Simulation summary

| Crystal | Space group | Method | Result |
|---|---|---|---|
| Mg8Hg3ReS12 | P1 | r2SCAN | cell volume (24 atoms) 562.3 Å³; volume per atom 23.43 Å³ |
| yttrium nickel germanide YNiGe3 | Cmmm, orthorhombic | r²SCAN+D4 | cell volume (Z = 4) 353.8 Å³ |
| Ba2Ag4In3Sn | P-4m2 | r2SCAN | cell volume (10 atoms) 270.1 Å³ |
| ZrTiCo intermetallic | Imma, orthorhombic | PBEsol | cell volume 187.7 Å³; number of formula units Z 4 |
| SrAu2ZnGa intermetallic | I-4m2, tetragonal | vdW-DF-cx | cell volume (10 atoms) 211.2 Å³ |
| GeSi3Sn2 | P3m1, trigonal | r2SCAN | cell volume 151.5 Å³; number of formula units Z 1; volume per atom 25.24 Å³ |
| CrI2 (chromium(II) iodide) | C2/m, monoclinic | r²SCAN+rVV10 | cell volume 200.2 Å³; number of atoms in the cell 6 |
| Ca2La3Ge3 | P63/mcm | PBEsol | cell volume 450.7 Å³; number of formula units Z 2; volume per atom 28.17 Å³ |
| VWRh6 intermetallic | P4/mmm, tetragonal | optB86b-vdW | cell volume 110.3 Å³; number of formula units Z 1 |
| barium silver hafnium selenide BaAg2HfSe4 | I222, orthorhombic | r2SCAN | cell volume 454.6 Å³; number of atoms in the cell 16 |
| Ba4Bi2S | I4/mmm | r2SCAN | cell volume (Z = 2) 629.5 Å³ |
| silver lead magnesium fluoride AgPbMgF5 | Pm, monoclinic | r2SCAN | cell volume 232.8 Å³; number of formula units Z 2 |
| Ca(OH)2 | Pnma | r2SCAN | cell volume (Z = 4) 197.6 Å³ |
| HfZr3Zn2N2 | Cm | HSE06 | cell volume (16 atoms) 255.9 Å³ |
| cesium magnesium iron hydride Cs2MgFeH6 | P-3m1, trigonal | SG4 | cell volume 159.6 Å³; number of atoms in the cell 10 |
| Zr2Sn intermetallic | Cmmm, orthorhombic | SG4 | cell volume (12 atoms) 259.1 Å³; volume per atom 21.59 Å³ |
| Ba2ZnGa intermetallic | Imm2, orthorhombic | HSE06 | cell volume 259.8 Å³; number of atoms in the cell 8 |
| Mn7Ir4Pt intermetallic | P-4m2, tetragonal | r2SCAN | cell volume (Z = 1) 166.7 Å³; volume per atom 13.89 Å³ |
| cesium potassium cadmium arsenide Cs2K2CdAs2 | R-3m, rhombohedral | PBEsol | cell volume (hexagonal axes, 21 atoms) 884.1 Å³ |
| ClFYb | P4/nmm, tetragonal | r2SCAN | cell volume (6 atoms) 103.0 Å³ |
| RbBr | F-43m | PBEsol | cell volume 446.9 Å³; number of formula units Z 4; volume per atom 55.86 Å³ |
| tetragonal silver gallium sulfide | - | r²SCAN+rVV10 | cell volume (16 atoms) 339.4 Å³ |
| vanadium rhodium germanide VRhGe | F-43m, cubic | HSE06 | cell volume 188.7 Å³; number of atoms in the cell 12 |
| HgSTeZn | P4/mmm, tetragonal | r2SCAN | cell volume (4 atoms) 91.23 Å³; volume per atom 22.81 Å³ |